Simulation summary

B2 TiRu (Pm-3m) was studied in r2SCAN meta-GGA, where its density of electronic states at εF equals 0.23 per eV per atom.
Within r2SCAN meta-GGA, epsilon′-FeH is found to have a density of electronic states at εF of 0.47 per eV per atom.